Simulation summary

Task: estimate the r2SCAN+rVV10 result for a small electron polaron in Ba₂AsSe₃Br (space group Pnma, #62).
Answer: energy gain upon self-trapping 0.08 eV, level position below the CBM 0.49 eV and lattice distortion energy 0.41 eV

Q: What does r2SCAN+rVV10 give for a self-trapped electron in Bi4In2S9 (space group P-3c1) (remark: no self-trapped carrier was found)?
A: The energy gain upon self-trapping is 0.00 eV.

Q: What does r2SCAN+rVV10 give for a self-trapped hole (STH) in Ba₂SiSe₄ (space group P2₁/m, #11)?
A: The energy gain upon self-trapping is 0.23 eV.

Q: What does DFT (r2SCAN) give for a small electron polaron in CoP₂ (space group P2₁/c, #14) (remark: no self-trapped carrier was found)?
A: The energy gain upon self-trapping is 0.00 eV.

Q: What does r2SCAN+rVV10 give for a self-trapped hole (STH) in Nb₂SiTe₄ (space group P2₁/c, #14) (remark: no self-trapped carrier was found)?
A: The energy gain upon self-trapping is 0.00 eV.

Q: What does DFT (r2SCAN) give for a small electron polaron in δ-UO₃ (remark: The perfect crystal gains by a distortion that a defect or a carrier set off in another calculation, so it is probably unstable at 0 K, and these numbers are for the undistorted form)?
A: The energy gain upon self-trapping is 0.55 eV, the level position below the CBM is 1.11 eV, the lattice distortion energy is 0.56 eV and the barrier height for site-to-site hopping is 0.20 eV.

Task: estimate the DFT (r2SCAN) result for a self-trapped electron in AuGaS2 (space group Cc) (remark: no self-trapped carrier was found).
Answer: energy gain upon self-trapping 0.00 eV

Task: estimate the DFT (r2SCAN) result for a self-trapped hole in ZnC2O4 (space group P21/c).
Answer: energy gain upon self-trapping 0.66 eV, level position above the VBM 2.56 eV, lattice distortion energy 1.90 eV and barrier height for site-to-site hopping 0.54 eV

Task: estimate the r2SCAN+rVV10 result for a self-trapped electron in CuScSb2S5 (space group Cmc21) (remark: no self-trapped carrier was found).
Answer: energy gain upon self-trapping 0.00 eV

Task: estimate the DFT (r2SCAN) result for a self-trapped hole in SrBi2O6 (space group P-31m).
Answer: energy gain upon self-trapping 0.58 eV, level position above the VBM 1.54 eV, lattice distortion energy 0.96 eV and barrier height for site-to-site hopping 0.15 eV

Q: What does r2SCAN+rVV10 give for a self-trapped hole (STH) in K₃AlAs₂ (space group P1̄, #2)?
A: The energy gain upon self-trapping is 0.15 eV, the level position above the VBM is 0.47 eV and the lattice distortion energy is 0.32 eV.

Q: What does r2SCAN+rVV10 give for a self-trapped electron in InGa2Te3 (space group C2/m) (remark: no self-trapped carrier was found)?
A: The energy gain upon self-trapping is 0.00 eV.

Task: estimate the DFT (r2SCAN) result for a self-trapped hole (STH) in ZrSi₂O₆ (space group C2/c, #15).
Answer: energy gain upon self-trapping 0.84 eV, level position above the VBM 2.39 eV, lattice distortion energy 1.55 eV and barrier height for site-to-site hopping 0.19 eV

Q: What does DFT (r2SCAN) give for a small electron polaron in Bi₄O₇ (space group P1̄, #2)?
A: The energy gain upon self-trapping is 0.58 eV, the level position below the CBM is 1.42 eV and the lattice distortion energy is 0.84 eV.

Q: What does DFT (r2SCAN) give for a self-trapped electron in BaRh2Si9 (space group C2/c) (remark: no self-trapped carrier was found)?
A: The energy gain upon self-trapping is 0.00 eV.

Q: What does r2SCAN+rVV10 give for a self-trapped hole (STH) in C₃H₁₂NNaO₈P₂ (space group P1̄, #2)?
A: The energy gain upon self-trapping is 1.15 eV, the level position above the VBM is 2.89 eV and the lattice distortion energy is 1.74 eV.

Task: estimate the r2SCAN+rVV10 result for a self-trapped hole (STH) in ZrS₃ (space group Cmcm, #63) (remark: no self-trapped carrier was found).
Answer: energy gain upon self-trapping 0.00 eV

Task: estimate the DFT (r2SCAN) result for a self-trapped hole (STH) in RuGa₂ (space group Fddd, #70) (remark: no self-trapped carrier was found).
Answer: energy gain upon self-trapping 0.00 eV

Q: What does DFT (r2SCAN) give for a small electron polaron in ordered Hf₀.₅Zr₀.₅O₂ (space group Cmmm, #65)?
A: The energy gain upon self-trapping is 0.37 eV, the level position below the CBM is 1.27 eV, the lattice distortion energy is 0.90 eV and the barrier height for site-to-site hopping is 0.03 eV.

Task: estimate the DFT (r2SCAN) result for a self-trapped hole (STH) in Cu₆Zn₃Sn₃Se₄S₈ (space group Cm, #8) (remark: no self-trapped carrier was found).
Answer: energy gain upon self-trapping 0.00 eV

Task: estimate the DFT (r2SCAN) result for a small electron polaron in ilmenite-type LiNbO₃.
Answer: energy gain upon self-trapping 0.84 eV, level position below the CBM 2.10 eV, lattice distortion energy 1.26 eV and barrier height for site-to-site hopping 0.16 eV

Q: What does r2SCAN+rVV10 give for a self-trapped hole in Cu2CdGeTeSe3 (space group Cm) (remark: no self-trapped carrier was found)?
A: The energy gain upon self-trapping is 0.00 eV.

Task: estimate the r2SCAN+rVV10 result for a self-trapped hole (STH) in CuAlP₂Se₆ (space group R3, #146).
Answer: energy gain upon self-trapping 0.57 eV, level position above the VBM 0.79 eV and lattice distortion energy 0.22 eV